First-principles data

compound & space group & system & functional & remark & result \\
\hline
In₂P₄Sr₃ & #58 & calculated at 600 K & r2SCAN+rVV10 & - & phonon thermal conductivity in the a direction inside one 100 nm grain 0.79 W/(m K); b-axis lattice thermal conductivity of a single 100 nm grain 0.89 W/(m K); lattice thermal conductivity κ_L of an individual 100 nm crystallite along the c axis 1.7 W/(m K) \\
geikielite (magnesium titanium trioxide) & #148 & - & AM05 & - & shear modulus (isotropic average) 87.8 GPa; isotropic Young's modulus 224 GPa; orientation-averaged Poisson's ratio 0.277; C11 324 GPa; C12 138 GPa; C13 85.8 GPa \\
Hf2TiNi2Pd2As4 & Pm & - & r2SCAN & - & electric field gradient (EFG) V_zz at titanium nuclei -1.82 ×10²¹ V/m²; η of the EFG at Ti 0.54; Ti quadrupolar coupling constant C_Q (absolute value) 10.9 MHz; highest nuclear quadrupole resonance frequency of titanium 2.26 MHz \\
TiW3 & Immm & - & r2SCAN & - & partial DOS of Ti 3d states at E_F per eV and Ti atom 0.99; partial DOS of W 5d states at E_F per eV and W atom 0.49 \\
HfPdRhZn & #119 & - & RPA@r2SCAN & - & formation energy -0.79 eV per atom \\
SnSbO4 & Cmmm & - & r2SCAN & without LO-TO splitting & ω_max(Γ) 710 cm-1 \\
indium gallium zinc oxide (InGaZnO₄) & #10 & defect pair of substitutional N on the O site and substitutional W on the In site, alloy in an ordered configuration & r2SCAN & N_O–W_In(+5) is lower with its parts further apart; the host may rearrange around N_O–W_In(+5); N_O–W_In(+5) may not be converged; the host may rearrange around N_O(+2); W_In(+3) may not be converged & E_bind (N_O•• + W_In••• → (N_O–W_In)•••••, positive if bound) -0.64 eV \\
B₂NiO₆Pt & #148 & calculated at 600 K & r2SCAN+U & - & force from third-order IFCs as % of that from second-order IFCs at classical thermal displacements 17; percent 4-phonon contribution to τ⁻¹ of heat-carrying phonons 7; percent of lattice heat conduction due to interband phonon tunneling 2 \\
CaYCuTe3 & P21/m & (100) surface, ending in CuTe over Ca, from the bulk band edges & r2SCAN+rVV10 & - & E_vac − E_CBM 5.28 eV \\
sulvanite (Cu₃S₄V) & - & - & r2SCAN & without LO-TO splitting & ω_max(Γ) 451 cm-1 \\
δ-NbN (100)/AgSbF₆ (100), coincidence cell 2 & - & - & r2SCAN+rVV10 & this method failed a lab check: work of separation & work of separation W_sep 2.15 J m-2 \\
Ir(111) on Na2O(111) (antifluorite structure) & - & - & r2SCAN+rVV10 & - & interfacial distance 2.92 Å \\